Computed values

According to r²SCAN, K<sub>4</sub>IBrCl<sub>2</sub>F<sub>4</sub> in Amm2 (-1.5% biaxial strain in the (001) plane) (remark: without LO-TO splitting) has a top zone-centre optical mode of 362 cm⁻¹. At the r²SCAN level, Mg<sub>3</sub>Pb<sub>3</sub>Se<sub>5</sub>Te in P3m1 (remark: without LO-TO splitting) shows a top zone-centre optical mode of 289 cm⁻¹. According to r²SCAN, Y<sub>2</sub>BiO<sub>2</sub> in I4/mmm (+4.5% uniaxial strain along [100]) (remark: doubtful: the k-mesh, or the interpolation on it, may be too coarse; without LO-TO splitting) has a top zone-centre optical mode of 531 cm⁻¹. At the r2SCAN+rVV10 level, CH<sub>5</sub>B<sub>9</sub>Br<sub>5</sub>Cs in P4/nmm (remark: without LO-TO splitting) shows a top zone-centre optical mode of 3253 cm⁻¹. At the r2SCAN+rVV10 level, PtSe<sub>2</sub> in Pbca (remark: has imaginary modes; without LO-TO splitting) shows a top zone-centre optical mode of 267 cm⁻¹. According to HSE12, CaScCu<sub>2</sub>Al<sub>2</sub> in P-3m1 (remark: without LO-TO splitting) has a top zone-centre optical mode of 320 cm⁻¹. According to PBEsol, tetragonal PtS (-1.5% biaxial strain in the (100) plane) (remark: without LO-TO splitting) has a top zone-centre optical mode of 496 cm⁻¹. At the r²SCAN level, Cu<sub>2</sub>InAlSe<sub>2</sub>S<sub>2</sub> in C2 (remark: without LO-TO splitting) shows a top zone-centre optical mode of 410 cm⁻¹. According to r2SCAN+U, Li2VF6 in P42/mnm (remark: without LO-TO splitting) has a top zone-centre optical mode of 694 cm⁻¹. According to r²SCAN, BaYCuS3 in Cmcm (remark: without LO-TO splitting) has a top zone-centre optical mode of 318 cm⁻¹. According to PET-OMat-S (machine-learned potential), Ti<sub>2</sub>TaC<sub>3</sub> in P-3m1 (remark: without LO-TO splitting) has a top zone-centre optical mode of 657 cm⁻¹. At the HISS level, MoGe in P2<sub>1</sub>3 (remark: without LO-TO splitting) shows a top zone-centre optical mode of 324 cm⁻¹. At the MACE-MPA-0 (machine-learned potential) level, CoAlSi in P21/m (at 9 GPa) (remark: without LO-TO splitting) shows a top zone-centre optical mode of 458 cm⁻¹. At the PBEsol+U level, BaLa2CrO5 in Immm (remark: has imaginary modes; without LO-TO splitting) shows a top zone-centre optical mode of 710 cm⁻¹. At the PBEsol level, Ir<sub>2</sub>CuO<sub>6</sub> in P4<sub>2</sub>/mnm (remark: without LO-TO splitting) shows a top zone-centre optical mode of 744 cm⁻¹. At the r2SCAN+rVV10 level, Ge<sub>2</sub>Sb<sub>2</sub>S<sub>2</sub>Te<sub>3</sub> in R3m (remark: without LO-TO splitting) shows a top zone-centre optical mode of 245 cm⁻¹. According to r²SCAN, AgPdF<sub>6</sub> in P-1 (remark: without LO-TO splitting) has a top zone-centre optical mode of 622 cm⁻¹. According to PBEsol, Ag<sub>2</sub>HgBr<sub>2</sub>I<sub>2</sub> in P1 (+0.75% biaxial strain in the (010) plane) (remark: without LO-TO splitting) has a top zone-centre optical mode of 146 cm⁻¹. At the r²SCAN level, δ-AuSn (+0.5% uniaxial strain along [11-20]) (remark: doubtful: the k-mesh, or the interpolation on it, may be too coarse; without LO-TO splitting) shows a top zone-centre optical mode of 156 cm⁻¹. According to EAM (force field), NiAu2 in I4/mmm (remark: without LO-TO splitting) has a top zone-centre optical mode of 193 cm⁻¹. According to r²SCAN, Ru<sub>2</sub>ZrGe in Fm-3m (remark: without LO-TO splitting) has a top zone-centre optical mode of 225 cm⁻¹. According to r2SCAN+D3(BJ), C<sub>28</sub>H<sub>16</sub>S<sub>2</sub> in P2<sub>1</sub>/c (remark: without LO-TO splitting) has a top zone-centre optical mode of 3256 cm⁻¹. At the r2SCAN+rVV10 level, RuSeF in P3m1 (remark: without LO-TO splitting) shows a top zone-centre optical mode of 366 cm⁻¹. At the r²SCAN level, CaMgSn in Pnma (remark: without LO-TO splitting) shows a top zone-centre optical mode of 251 cm⁻¹.